Simulation summary

Formula; Symmetry; Theory; Remark; Total magnetic moment [μB/formula unit]
C10H10Cl2CoN2O2; C2/c; r²SCAN+rVV10; -; 3.00
Ba2Sr2PdO5; Immm; r²SCAN; -; 0.00
SrInCrF6; P-31c; PBE+U; another spin order may be lower; 3.00
WNi4; C2/m; r²SCAN+rVV10; another spin order may be lower; 2.48